DFT results

r2SCAN+U gives tetragonal Na₂FeF₆ [I4/mmm] a formation enthalpy of -2.50 eV atom⁻¹. HSE06 with spin–orbit coupling predicts that electron transport in cubic Cs₂NaTlF₆ [Fm3̄m] has a maximum PF/τ at 300 K of 3.4 ×10¹⁰ W/(m K² s), a maximum PF/τ at 600 K of 9.0 ×10¹⁰ W/(m K² s) and a maximum PF/τ at 900 K of 15 ×10¹⁰ W/(m K² s). r2SCAN predicts that orthorhombic YMg₆Hf [Cmmm] has an Y 4d partial density of states at the Fermi level per eV per Y atom of 0.92 and a Hf 5d partial density of states at the Fermi level per eV per Hf atom of 1.29. r2SCAN gives tetragonal Ti₂Pd₉Bi [P4/mmm] a C11 of 241 GPa, a C12 of 146 GPa, a C13 of 131 GPa, a C33 of 231 GPa, a C44 of 62.0 GPa and a C66 of 94.0 GPa. PBEsol gives hexagonal ScTiIr [P6̄2m] a bulk modulus B0 of 144 GPa. r2SCAN shifted to the HSE06 gap gives monoclinic K₂Ag₂TeO₆ [C2/m] a theoretical E_onset − Eg of 0.08 eV, a direct absorption onset at α = 10 μm⁻¹ of 2.06 eV and an ideal solar cell efficiency η (thickness L = 0.5 μm, direct absorption) of 20.5 %. r2SCAN shifted to the HSE06 gap with spin–orbit coupling gives hexagonal AgBiCdF₆ [P6̄] a n⊥c (λ = 589 nm) of 1.82 and a nc(589 nm) of 1.84. r2SCAN+rVV10 predicts that Tl3ErTm2Te6 [C2/m] has a hole effective mass perpendicular to the ab plane of 0.15 m_0, a hole effective mass along the a axis of 0.28 m_0 and a hole effective mass along the b axis of 0.28 m_0. r2SCAN+U gives orthorhombic Ni₂PaRuO₈ [Cmmm] a density of states at the Fermi level with spin-orbit coupling of 0.22 per eV per atom. r2SCAN+rVV10 gives rock-salt thallous chloride [Fm3̄m] a shear modulus G of 6.7 GPa, an E of 18.3 GPa, a Poisson ratio of 0.38, a crystallographic density Dx of 6.18 g cm⁻³, a bulk modulus (K) of 24.8 GPa and an AU of 14. Experimentally, it has a density of 6.37 g/cm³ (NaCl structure). Experimentally, TlCl (CsCl type, Pm-3m) has a Poisson's ratio of 0.33 (300 K, Hill average from single-crystal constants, ultrasonic pulse). Experimentally, TlCl (Pm-3m) has a shear modulus of 9.3 GPa, a Young's modulus of 25 GPa and a bulk modulus of 23.6 GPa. r2SCAN+rVV10 predicts that monoclinic Mg₂In₅Bi₅ [C2/m] has a volume of 29.7 Å³/atom. r2SCAN gives orthorhombic BiCoSe [Pmn2₁] a C11 of 148 GPa, a C12 of 65.5 GPa, a C13 of 38.4 GPa, a C22 of 138 GPa, a C23 of 33.9 GPa and a C33 of 187 GPa. r2SCAN predicts that orthorhombic ZnInCrS₄ [Imma] has a hole effective mass along the b axis of 0.47 m_0, an effective mass of holes in the c direction of 3.8 m_0 and a hole effective mass along the a axis of 8.1 m_0. HISS gives trigonal PbCdSnS₃ [P3m1] (+0.75% equibiaxial strain in (0001)) a min. optical phonon freq. at Γ (imag. as negative) of -36.65 cm-1. r2SCAN+rVV10 predicts that monoclinic Ba₃Zn₂Sb₄ [C2/m] (remark: metallic, and in good metals electrons carry most of the heat) has a Pugh's ratio B/G of 1.72, a longitudinal sound velocity of 3.41 km s⁻¹, a transverse sound velocity of 1.95 km s⁻¹, a mean sound speed of 2.17 km s⁻¹, a Debye temperature θD of 201 K and a minimum phonon thermal conductivity of 0.40 W/mK. TPSS gives MgAg2SnS4 [I-42m] a theoretical lowest direct band-gap energy E_dir of 0.741 eV.